γ-SnF2 by r2SCAN with independent particles and HSE06's gap, at 589 nm -> birefringence at 589 nm (if below the direct band gap) 0.035, real part of the refractive index at 589 nm (provided the direct gap exceeds the photon energy) 1.86
RbScS2 [R-3m] by r2SCAN with independent particles and HSE06's gap, at 589 nm -> birefringence at 589 nm (if below the direct band gap) 0.161, real part of the refractive index at 589 nm (provided the direct gap exceeds the photon energy) 2.36
monoclinic Cu2ZrBr6 [#8] by r2SCAN+rVV10 with independent particles and HSE06's gap, at 589 nm -> birefringence at 589 nm (if below the direct band gap) 0.285, real part of the refractive index at 589 nm (provided the direct gap exceeds the photon energy) 2.30
Cs3P7 [P41] by r2SCAN with independent particles and HSE06's gap, at 589 nm -> birefringence at 589 nm (if below the direct band gap) 0.014, real part of the refractive index at 589 nm (provided the direct gap exceeds the photon energy) 2.39